DFT results

1. Sr2PbNiO5 in Cmc21: r2SCAN+U energy above the hull (EAH) 98 meV atom⁻¹, density ρ 6.71 g/cm³, SOC-corrected formation energy -1.982 eV atom⁻¹
2. Ag2IF in No. 64: r2SCAN+rVV10 energy above the hull (EAH) 29 meV atom⁻¹, cohesive energy per atom 2.89 eV atom⁻¹, density ρ 7.23 g/cm³, SOC-corrected formation energy -0.716 eV atom⁻¹
3. Sr2ThH8 in No. 71: r2SCAN energy above the hull (EAH) 0.0 meV atom⁻¹, cohesive energy per atom 3.20 eV atom⁻¹, density ρ 5.23 g/cm³, SOC-corrected formation energy -0.631 eV atom⁻¹
4. CuPdTeO6 in No. 15: r2SCAN energy above the hull (EAH) 12 meV atom⁻¹, cohesive energy per atom 3.79 eV atom⁻¹, density ρ 6.51 g/cm³, SOC-corrected formation energy -0.745 eV atom⁻¹
5. K2PmDySe4 in No. 10: r2SCAN+rVV10 (remark: 4f levels left out) energy above the hull (EAH) 3 meV atom⁻¹, density ρ 4.98 g/cm³
6. Tl2Zn3Cl8 in No. 12: r2SCAN+rVV10 energy above the hull (EAH) 55 meV atom⁻¹, cohesive energy per atom 2.88 eV atom⁻¹, density ρ 4.11 g/cm³, SOC-corrected formation energy -1.292 eV atom⁻¹
7. Pb3Sn2GeTe6 in No. 12: r2SCAN+rVV10 energy above the hull (EAH) 25 meV atom⁻¹, cohesive energy per atom 3.27 eV atom⁻¹, density ρ 7.34 g/cm³, SOC-corrected formation energy -0.278 eV atom⁻¹
8. NiCl2·6H2O in C2/m: r2SCAN+U+rVV10 energy above the hull (EAH) 0.0 meV atom⁻¹, density ρ 2.07 g/cm³; vs observed: density = 1.93 g/cm³ (nickelbischofite)
9. C15H11NOS2 in No. 2: r2SCAN+rVV10 energy above the hull (EAH) 196 meV atom⁻¹, cohesive energy per atom 5.21 eV atom⁻¹, density ρ 1.51 g/cm³
10. C12H15ClN4O7 in No. 2: r2SCAN+rVV10 energy above the hull (EAH) 197 meV atom⁻¹, cohesive energy per atom 4.79 eV atom⁻¹, density ρ 1.67 g/cm³
11. TlFe2Br6Cl2 in No. 147: r2SCAN+U+rVV10 energy above the hull (EAH) 107 meV atom⁻¹, density ρ 3.83 g/cm³, SOC-corrected formation energy -0.662 eV atom⁻¹
12. LiCrP2S7 in No. 5: r2SCAN+rVV10 energy above the hull (EAH) 62 meV atom⁻¹, cohesive energy per atom 3.69 eV atom⁻¹, density ρ 2.07 g/cm³
13. K2NaScCl6 in No. 14: r2SCAN+rVV10 energy above the hull (EAH) 0.0 meV atom⁻¹, cohesive energy per atom 3.91 eV atom⁻¹, density ρ 2.31 g/cm³
14. PbBiO2I in No. 63: r2SCAN energy above the hull (EAH) 0.0 meV atom⁻¹, cohesive energy per atom 3.63 eV atom⁻¹, density ρ 8.35 g/cm³, SOC-corrected formation energy -1.074 eV atom⁻¹
15. Ca8Ag2Ga in No. 12: r2SCAN energy above the hull (EAH) 46 meV atom⁻¹, cohesive energy per atom 2.49 eV atom⁻¹, density ρ 2.86 g/cm³
16. NdCuSe2 in No. 14: r2SCAN (remark: 4f levels left out) energy above the hull (EAH) 0.0 meV atom⁻¹, density ρ 6.75 g/cm³
17. C9H17NO2 in No. 2: r2SCAN+rVV10 energy above the hull (EAH) 78 meV atom⁻¹, cohesive energy per atom 4.43 eV atom⁻¹, density ρ 1.37 g/cm³
18. Cs2NaIrF6 in Fm-3m: r2SCAN energy above the hull (EAH) 0.0 meV atom⁻¹, cohesive energy per atom 4.03 eV atom⁻¹, density ρ 5.90 g/cm³, SOC-corrected formation energy -2.555 eV atom⁻¹
19. Sr2Ge3O8 in C2/m: r2SCAN energy above the hull (EAH) 51 meV atom⁻¹, cohesive energy per atom 5.23 eV atom⁻¹, density ρ 5.27 g/cm³
20. CaFeO2Br in No. 12: r2SCAN+U energy above the hull (EAH) 0.0 meV atom⁻¹, density ρ 4.00 g/cm³
21. GaCr5Se8 in No. 12: r2SCAN energy above the hull (EAH) 69 meV atom⁻¹, cohesive energy per atom 3.63 eV atom⁻¹, density ρ 5.32 g/cm³
22. Hf2V2O8(SO4) in No. 9: r2SCAN energy above the hull (EAH) 0.0 meV atom⁻¹, cohesive energy per atom 6.20 eV atom⁻¹, density ρ 4.01 g/cm³, SOC-corrected formation energy -2.718 eV atom⁻¹
23. MnF5 in No. 62: r2SCAN+rVV10 energy above the hull (EAH) 22 meV atom⁻¹, cohesive energy per atom 3.48 eV atom⁻¹, density ρ 3.21 g/cm³
24. Tl5IF8 in No. 82: r2SCAN energy above the hull (EAH) 79 meV atom⁻¹, cohesive energy per atom 3.11 eV atom⁻¹, density ρ 7.22 g/cm³, SOC-corrected formation energy -1.715 eV atom⁻¹